r2SCAN run on Rh4Zn2GaSn intermetallic [P4/mmm] finished: mean Bader effective charge QB of Rh = -0.62 e, mean Bader effective charge QB of Zn = 0.52 e, mean Bader effective charge QB of Ga = 0.63 e, mean Bader effective charge QB of Sn = 0.81 e
r2SCAN run on Ca2NiZn3Ga4 intermetallic [P-4m2] finished: mean Bader effective charge QB of Ca = 1.40 e, mean Bader effective charge QB of Ni = -0.50 e, mean Bader effective charge QB of Zn = -0.33 e, mean Bader effective charge QB of Ga = -0.33 e
r2SCAN run on La5RhZn2 intermetallic [Pbam] finished: mean Bader effective charge QB of La = 1.01 e, mean Bader effective charge QB of Rh = -2.04 e, mean Bader effective charge QB of Zn = -1.50 e
r2SCAN run on SrCu5P3 (strontium copper phosphide) [Cmcm] finished: mean Bader effective charge QB of Sr = 1.43 e, mean Bader effective charge QB of Cu = 0.24 e, mean Bader effective charge QB of P = -0.88 e
r2SCAN run on KNbWO6 (potassium niobium tungsten oxide) [Ima2] finished: mean Bader effective charge QB of K = 0.91 e, mean Bader effective charge QB of Nb = 2.91 e, mean Bader effective charge QB of W = 3.14 e, mean Bader effective charge QB of O = -1.16 e
r2SCAN run on VCr2Ge (vanadium chromium germanide) [P42/mmc] finished: mean Bader effective charge QB of V = 0.62 e, mean Bader effective charge QB of Cr = 0.25 e, mean Bader effective charge QB of Ge = -1.13 e
r²SCAN+U run on RbCeCl4 [Pnma] finished: mean Bader effective charge QB of Rb = 0.87 e, mean Bader effective charge QB of Ce = 2.14 e, mean Bader effective charge QB of Cl = -0.75 e
r2SCAN run on TiVC (titanium vanadium carbide) [P3m1] finished: mean Bader effective charge QB of Ti = 1.28 e, mean Bader effective charge QB of V = 0.62 e, mean Bader effective charge QB of C = -1.90 e
r2SCAN run on LaCdTl intermetallic [P63/mmc] finished: mean Bader effective charge QB of La = 1.38 e, mean Bader effective charge QB of Cd = -0.36 e, mean Bader effective charge QB of Tl = -1.01 e
r2SCAN run on Sb2P5O16 [Pc] finished: mean Bader effective charge QB of Sb = 2.42 e, mean Bader effective charge QB of P = 3.87 e, mean Bader effective charge QB of O = -1.51 e
r²SCAN+U+rVV10 run on MoKOCl4 [P21/c] finished: mean Bader effective charge QB of K = 0.89 e, mean Bader effective charge QB of Mo = 2.26 e, mean Bader effective charge QB of O = -0.76 e, mean Bader effective charge QB of Cl = -0.60 e
r2SCAN run on Ca2Ag9Zn3 intermetallic [C222] finished: mean Bader effective charge QB of Ca = 1.42 e, mean Bader effective charge QB of Ag = -0.38 e, mean Bader effective charge QB of Zn = 0.19 e
r²SCAN+U run on FeSc2TiO6 (iron scandium titanium oxide) [P1] finished: mean Bader effective charge QB of Fe = 1.47 e, mean Bader effective charge QB of Sc = 2.10 e, mean Bader effective charge QB of Ti = 2.36 e, mean Bader effective charge QB of O = -1.34 e
r²SCAN+rVV10 run on KPaTe2 (potassium protactinium telluride) [R-3m] finished: mean Bader effective charge QB of K = 0.78 e, mean Bader effective charge QB of Pa = 1.72 e, mean Bader effective charge QB of Te = -1.25 e
r2SCAN run on SrCaCu2H6 (strontium calcium copper hydride) [C2/c] finished: mean Bader effective charge QB of Sr = 1.52 e, mean Bader effective charge QB of Ca = 1.48 e, mean Bader effective charge QB of Cu = 0.18 e, mean Bader effective charge QB of H = -0.56 e
r²SCAN+rVV10 run on Rb2Hg3Sn2S8 [P21/c] finished: mean Bader effective charge QB of Rb = 0.84 e, mean Bader effective charge QB of Hg = 0.56 e, mean Bader effective charge QB of Sn = 1.59 e, mean Bader effective charge QB of S = -0.82 e